Boltzmann equation in the hybrid HSE06 predicts that Zn₃In₂Te₆ in R3 has a fractional contribution of the wave-like channel to κph at T = 300 K (BTE, HSE06 force constants) of 2.19 %, a lattice thermal conductivity anisotropy ratio κ_max/κ_min at 300 K (BTE, HSE06) of 1.09, a smallest eigenvalue of κ_lat (HSE06, phonon BTE, T = 300 K) of 2.90 W/(m K), an avg. phonon linewidth/frequency (300 K, BTE, HSE06) of 1.55 % and an orientation-averaged phonon thermal conductivity at 300 K calculated with the HSE06 hybrid functional of 2.98 W/(m K).